First-principles data

SrAgZn (#12)
functional: DFT-r2SCAN
mean Bader atomic volume of strontium: 20.5 Å3
mean Bader atomic volume of silver: 29.1 Å3
mean Bader atomic volume of zinc: 24.1 Å3

Ti$_2$Pt$_2$InAl (#187)
functional: DFT-r2SCAN
electric field gradient V$_{zz}$ at Ti: -4.06 ×10²¹ V/m²
(V$_{xx}$ − V$_{yy}$)/V$_{zz}$ at the Ti site: 0.03
modulus of the titanium nuclear quadrupole coupling e²Qq/h: 24.3 MHz
highest nuclear quadrupole resonance frequency of titanium: 5.20 MHz
electric field gradient V$_{zz}$ at In: 15.2 ×10²¹ V/m²
(V$_{xx}$ − V$_{yy}$)/V$_{zz}$ at the In site: 0.01

YGaOSe$_2$ (#129)
functional: DFT-r2SCAN
minimum optical phonon frequency ω$_{min}$ at the Γ point (imaginary modes negative): -125.8 1/cm

Pb$_2$PtF$_8$ (#12)
functional: r2SCAN shifted to the HSE06 gap
long-wavelength index of refraction: 1.80
high-frequency relative permittivity: 3.23
refractive index n (λ = 589 nm): 1.85
long-wavelength Δn: 0.080
double refraction for 589 nm light: 0.097
ν$_d$: 22

monoclinic HfO$_2$ (#14), Ni$_{\mathrm{Hf}}$
functional: r2SCAN with HSE06 band edges
(2−/4−) CTL above the VBM: 5.35 eV
(2−/4−) CTL below the CBM: 0.33 eV

NiCo$_3$S$_4$ (#12)
functional: r2SCAN+rVV10
ΔE$_f$: -0.49 eV atom⁻¹

LaZr3Al8 (P3m1)
functional: PET-OMat-S (machine-learned potential)
minimum optical phonon frequency ω$_{min}$ at the Γ point (imaginary modes negative): 107.7 1/cm

Ba$_4$N$_2$IBr (#166)
functional: r2SCAN+rVV10
electron effective mass in the ab plane: 0.52 m₀
electron effective mass along c: 0.73 m₀

Ca$_3$AuSb (#11)
functional: r2SCAN+rVV10
electric field gradient V$_{zz}$ at Sb: -9.46 ×10²¹ V/m²
(V$_{xx}$ − V$_{yy}$)/V$_{zz}$ at the Sb site: 0.76
modulus of the antimony nuclear quadrupole coupling e²Qq/h: 124 MHz
highest nuclear quadrupole resonance frequency of antimony: 34.2 MHz

cinnabar HgTe (P3121)
functional: DFT-r2SCAN
ΔE$_f$: -0.17 eV atom⁻¹
experiment: HgTe (F-43m): formation enthalpy -7.6 kcal/mol (298 K)

FeCoSb (#216), double counting: fixed, bands: r2scan, kelvin: 600
functional: r2SCAN+DMFT at 600 K with a fixed double counting, paramagnetic
DMFT spectral gap in the paramagnetic state: 0.0 eV
largest screened local moment along one axis from paramagnetic DMFT: 2.50 Bohr magnetons
maximum DMFT instantaneous local moment √⟨m_z²⟩: 2.74 Bohr magnetons

HfRhCuSn (F-43m)
functional: HISS
remark: without LO-TO splitting
highest phonon wavenumber at q = 0 (without LO–TO splitting): 173 1/cm

A15 Nb$_3$Pb
functional: DFT-r2SCAN
L* value: 79
CIELAB a* (+ red, − green): 2
b*: 1
chroma C*: 2

Sc6VTe2 (P-62m)
functional: DFT-r2SCAN
DOS at E$_F$ with SOC: 0.57 per eV per atom

La$_4$MgAg (#123)
functional: DFT-r2SCAN
mean Bader atomic volume of lanthanum: 33.1 Å3
mean Bader atomic volume of magnesium: 30.1 Å3
mean Bader atomic volume of silver: 32.5 Å3

Mg$_2$Pt$_3$O$_8$ (#12), at 300 K
functional: DFT-r2SCAN
lattice thermal conductivity along the a axis: 12 W/mK
lattice thermal conductivity along [010]: 33 W/mK
phonon thermal conductivity parallel to c: 42 W/mK

CaCo$_3$(P$_2$O$_7$)$_2$ (#14)
functional: r2SCAN+U
single-crystal elastic constant C46: -7.0 GPa

Ba$_2$MgSnS$_5$ (#36)
functional: r2SCAN+rVV10 and r2SCAN
vibrational frequency with the highest IR intensity: 246 1/cm
highest infrared intensity among the vibrational modes: 514 km/mol
sum of IR intensities: 3306 km/mol
highest LO frequency of the IR-active modes: 385 1/cm

Ga$_2$Al$_5$P$_4$Sb$_3$ (#160), +3% biaxial strain in the (11-20) plane
functional: DFT-r2SCAN
V/N: 25.1 Å3/atom

Zr2MoIr (Fm-3m)
functional: DFT-r2SCAN
DOS at E$_F$ with SOC: 0.81 per eV per atom

YHf$_2$Ir$_3$ (#123)
functional: DFT-r2SCAN
resistivity–mean free path product along the worst axis: 20.4 ×10⁻¹⁶ Ω m²

CaNbRu$_2$ (#123)
functional: DFT-r2SCAN
plasma frequency ω$_p$: 5.11 eV
v$_F$,rms: 6.97 ×10⁵ m/s
ρ·λ: 13.5 ×10⁻¹⁶ Ω m²
minimum plasma energy ħω_p: 4.33 eV
largest intraband plasma frequency: 5.45 eV
product of bulk resistivity and mean free path (ρ$_{0λ}$) along the optimal axis: 12.1 ×10⁻¹⁶ Ω m²

zircon-type ScVO$_4$, electron carriers
functional: HSE06 + SOC
peak τ-scaled power factor σS²/τ at 300 K: 4.3 ×10¹⁰ W/(m K² s)
peak τ-scaled power factor σS²/τ at 600 K: 12 ×10¹⁰ W/(m K² s)
peak τ-scaled power factor σS²/τ at 900 K: 21 ×10¹⁰ W/(m K² s)

InMnGaF$_6$ (#149), +1.5% biaxial strain in the (0001) plane
functional: DFT-HSE06
remark: doubtful: two programs disagree under PBEsol
lattice constant c: 5.862 Å
average nearest-neighbour interatomic distance: 2.040 Å
shortest F–X distance (X in the first shell): 1.912 Å